formula, space group, functional, remark, result
cubic Cr-Au compound CrAu3, "Pm-3m, cubic", r²SCAN, -, total spin moment 4.61 μB/formula unit
orthorhombic calcium beryllium nitride CaBe2N2, "Pnma, orthorhombic", GGA-PBE, -, total magnetic moment 0.00 μB/formula unit
hexagonal niobium vanadium nitride Nb2VN3, "P-62m, hexagonal", r²SCAN, -, magnetic moment per formula unit 0.00 μB
monoclinic sodium cobalt zirconium chloride NaCoZr2Cl11, "C2/m, monoclinic", PBE+U, another spin order may be lower, total spin moment per formula unit 3.0 μB
orthorhombic magnesium tin antimonide MgSnSb2, "Pna2_1, orthorhombic", r2SCAN+rVV10, -, total spin moment 0.00 μB per formula unit
orthorhombic Ni-Ir compound NiIr5, "Pmmn, orthorhombic", r²SCAN, the magnetic order is undecided, magnetic moment 0.00 μB/formula unit
orthorhombic Zn2GeSiN4, "Pmn2_1, orthorhombic", r²SCAN, -, magnetic moment 0.00 μB per formula unit
Sr3ONF, P21/m, HSE06, -, magnetic moment per formula unit 0.00 μB
orthorhombic lanthanum nickel arsenide La3Ni4As4, "Immm, orthorhombic", r2SCAN+rVV10, -, net magnetic moment 0.00 μB per formula unit
cubic lithium tantalum palladium sulfide Li3TaPd3S4, "P-43m, cubic", r²SCAN, -, net magnetic moment 0.00 μB per formula unit
orthorhombic Sc-Mn-Co compound Sc2MnCo2, "Immm, orthorhombic", r²SCAN, -, magnetic moment per formula unit 4.11 μB
TiFeO3, Amm2, AM05, another spin order may be lower, total magnetization per formula unit 4.00 μB
monoclinic NiCrAs2Se6, "C2, monoclinic", LDA, another spin order may be lower, net magnetic moment 1.98 μB per formula unit
hexagonal niobium manganese germanide NbMnGe, "P-62m, hexagonal", GGA-PBE, -, total magnetic moment 0.00 μB per formula unit
tetragonal thallium monotelluride (TlTe), "I4/mcm, tetragonal", r2SCAN+rVV10, -, magnetic moment 0.00 μB/formula unit
Rh2SiAs2Te, P21, HSEsol, -, magnetic moment 0.00 μB per formula unit
monoclinic thallium aluminum sulfide TlAlS2, "C2/c, monoclinic", HSE06, -, total magnetization per formula unit 0.00 μB
Rb2SeBr2F4, I4/mmm, r2SCAN+rVV10, -, magnetic moment per formula unit 0.00 μB
VNiSi3, Cmmm, GGA-PBEsol, another spin order may be lower, net moment per formula unit 1.02 μB
orthorhombic cesium neodymium cadmium telluride CsNdCdTe3, "Cmcm, orthorhombic", r2SCAN+rVV10, 4f moments left out, net magnetic moment 0.00 μB/formula unit
monoclinic Ni-Mn-Fe compound Ni6Mn5Fe, "C2/m, monoclinic", r²SCAN, doubtful: it relaxed to a cell whose proportions differ from the given one's by over 8%; another spin order may be lower, net magnetic moment 26.74 μB/formula unit
KAcO2, P21/c, r2SCAN+rVV10, -, magnetic moment per formula unit 0.00 μB
tetragonal Ru-Al compound Ru3Al2, "I4/mmm, tetragonal", r²SCAN, the magnetic order is undecided, net magnetic moment 0.00 μB per formula unit
L10 NiFe, -, r²SCAN, -, total magnetic moment per formula unit 3.53 μB